Calculated properties

Formula & Symmetry & System & Functional & Remark & Result \\
\hline
2H-WS2 & P63/mmc & Re on W's site & r2SCAN+rVV10 with HSE06 band edges & - & number of unpaired electrons per defect of charge +1 0.00; number of unpaired electrons per defect of charge 0 1; number of unpaired electrons per defect of charge -1 0.00 \\
ZrCrSr2O6 & I4/m & - & r2SCAN+U & - & Pugh ratio (K/G) 1.76; longitudinal wave speed c_L 7.44 km/s; shear wave velocity 4.23 km/s; average sound velocity 4.70 km/s; Debye temperature T_D 603 K; minimum lattice contribution to the thermal conductivity 1.6 W/(m K) \\
Hg2Ni2OF6 & Fd-3m & at 300 K & r2SCAN+U & - & lattice component of thermal conductivity (κ_l) 3.4 W/(m K); isotopically pure lattice thermal conductivity 3.4 W/(m K); κ_ph with boundary scattering for 100 nm grains 2.5 W/(m K); lattice contribution to the thermal diffusivity 1.2 mm²/s; isochoric volumetric heat capacity 2.83 MJ/(m³ K); heat-capacity-weighted anharmonic linewidth (% of frequency) 3.2 \\
In7P4As2Sb & Cm & - & HSE & - & calculated energy gap between occupied and unoccupied states 0.051 eV \\
YAs contact to AlN(0001) & - & - & r2SCAN with HSE06 band edges & this method failed its lab check & n-type barrier height 3.29 eV; p-type barrier height 2.32 eV \\
cadmium indium selenide & P-42m & - & r2SCAN+rVV10 and r2SCAN & - & Raman shift Δν̃ of the most intense peak 143 cm^-1; strongest Raman peak area as % of total spectral area 51; scattering efficiency of the strongest Raman line 3800 ×10⁻⁹ per cm per sr; total Raman efficiency S_tot 7400 ×10⁻⁹ per cm per sr; average electronic contribution to the dielectric constant 6.69 \\
SnZnHf4C2 & P-6m2 & - & GGA-PBEsol & - & lowest optical phonon frequency at Γ (imaginary shown as negative) 45.69 cm^-1; basal-plane ρ_e-ph at room temperature 17.16 μΩ cm; e-ph resistivity at room temperature (I ∥ c) 206.3 μΩ cm; total EPC strength λ 0.459; mean free path of electrons at room temperature 10.09 nm \\
MgCaCs2P2 & P-4m2 & - & r2SCAN+rVV10 & - & Cs 5p orbital occupancy per atom 5.9; cesium 5p band centre (filled states only, valence band top at zero) -9.16 eV; P 3p orbital occupancy per atom 4.9; phosphorus 3p band centre (filled states only, valence band top at zero) -0.68 eV \\
amorphous Sn36In35Zn29 oxide & - & - & r²SCAN & a learned potential made the glass & static k value 15.5 \\
Sn2SiTe6 & Cm & - & r2SCAN+rVV10 & - & magnetization M 0.00 Bohr magnetons per atom \\
MgKRbO2 & I4mm & - & GGA-PBEsol & - & lowest optical phonon frequency at Γ (imaginary shown as negative) 48.68 cm^-1 \\
Pu3ThRb4Se8 & R-3m & - & HSE & - & calculated band-gap energy 0.00 eV \\